First-principles data

[DFT-HSE06] w-AlN, N-site S adjacent to a N vacancy defect (S_{N}–v_{N}): charge-state transition level (0/1-) referenced to the VBM = 4.85 eV, charge-state transition level (0/1-) under the CBM = 0.75 eV, charge-state transition level (1-/2-) referenced to the VBM = 5.36 eV, charge-state transition level (1-/2-) under the CBM = 0.24 eV
[DFT-r2SCAN] MgSn(PO4)2 (space group No. 12): per-axis rms displacement of Mg atoms from equilibrium at 0 K = 0.055 Å, per-axis rms displacement of Sn atoms from equilibrium at 0 K = 0.031 Å, per-axis rms displacement of P atoms from equilibrium at 0 K = 0.038 Å, per-axis rms displacement of O atoms from equilibrium at 0 K = 0.054 Å
[r2SCAN+rVV10] C8H7Cl2N3S (space group No. 2): conduction-band density-of-states effective mass = 3.1 m_e, 300 K effective density of conduction-band states NC = 1.4e+20 cm⁻³, ΔE to next CB = 0.27 eV, hole eff. mass = 5.1 m_e, DOS effective mass m*_DOS (holes) = 6.0 m_e, effective density of states in the valence band at 300 K = 3.6e+20 cm⁻³
[MACE-MPA-0 (machine-learned potential)] BaNbP2O8 (space group C2/m), +2.25% uniaxial strain along [100] (remark: without LO-TO splitting): highest optical phonon frequency at Γ = 1107 cm-1